| formula | symmetry | case | method | result |
|---|---|---|---|---|
| LaAs2P3 | P21/m | at 600 K | DFT-r2SCAN | cubic anharmonicity of the forces at classical thermal amplitudes as a percentage of the harmonic term 26; percent of heat-carrying phonon scattering due to four-phonon processes 31; Wigner coherence term as a percentage of total κL 16 |
| Sc6PtBi2 | P-62m | - | DFT-r2SCAN | DOS at EF with SOC 0.68 per eV per atom |
| C₃N₆Ti₂ | #182 | double counting: fixed, bands: r2scan, kelvin: 600 | r²SCAN+DMFT at 600 K with a fixed double counting | magnetic-ion character at the poorer band edge in DMFT, set to 0 if gapless or if a wide band determines the gap 0.00 % |
| Mg2IrAu | P4/mmm | - | DFT-r2SCAN | average net Bader charge per Mg atom 1.62 e; average net Bader charge per Ir atom -1.83 e; average net Bader charge per Au atom -1.41 e |